At the r²SCAN+rVV10 level, NaLiCd2Al2F12 (space group P312) shows a net moment per formula unit of 0.00 μB.